Simulation summary

| Crystal | Symmetry | Method | Result |
|---|---|---|---|
| cubic Co21Re2B6 | Fm-3m, no. 225 | r2SCAN | field gradient Vzz (Re) 0.00 ×10²¹ V/m²; field gradient Vzz (B) 0.38 ×10²¹ V/m²; field gradient's asymmetry (B) 0.00; quadrupole coupling size (B) 0.371 MHz; highest NQR line (B) 0.185 MHz |
| monoclinic La2HBr3 | C2/m, no. 12 | r²SCAN+rVV10 | field gradient Vzz (H) 0.097 ×10²¹ V/m²; field gradient's asymmetry (H) 0.10; quadrupole coupling size (H) 0.0067 MHz; highest NQR line (H) 0.0052 MHz |
| rhombohedral RhGaSr3O6 | R-3c, no. 167 | r2SCAN | field gradient Vzz (Sr) 6.23 ×10²¹ V/m²; field gradient's asymmetry (Sr) 0.33; quadrupole coupling size (Sr) 46.0 MHz; highest NQR line (Sr) 7.59 MHz; field gradient Vzz (Ga) -3.99 ×10²¹ V/m²; field gradient's asymmetry (Ga) 0.00 |
| orthorhombic GaSc4SiO | Cmcm, no. 63 | r2SCAN | field gradient Vzz (O) 3.84 ×10²¹ V/m²; field gradient's asymmetry (O) 0.01; quadrupole coupling size (O) 2.38 MHz; highest NQR line (O) 0.714 MHz |
| trigonal PdNi3Tl2Se6 | P-3m1, no. 164 | r2SCAN | field gradient Vzz (Tl) -15.4 ×10²¹ V/m²; field gradient's asymmetry (Tl) 0.00; field gradient Vzz (Ni) -7.15 ×10²¹ V/m²; field gradient's asymmetry (Ni) 0.03; quadrupole coupling size (Ni) 28.0 MHz; highest NQR line (Ni) 14.0 MHz |
| Ag2AtF·H2O | P21 | r²SCAN+rVV10 | field gradient Vzz (F) 1.47 ×10²¹ V/m²; field gradient's asymmetry (F) 0.65 |
| orthorhombic AuSb2P | Pmm2, no. 25 | r2SCAN | field gradient Vzz (P) 1.32 ×10²¹ V/m²; field gradient's asymmetry (P) 0.77 |
| tetragonal thallium tetracyanoborate (TlBC4N4) | I41/a, no. 88 | r2SCAN | field gradient Vzz (C) -4.85 ×10²¹ V/m²; field gradient's asymmetry (C) 0.03; field gradient Vzz (N) -8.63 ×10²¹ V/m²; field gradient's asymmetry (N) 0.03; quadrupole coupling size (N) 4.27 MHz; highest NQR line (N) 3.23 MHz |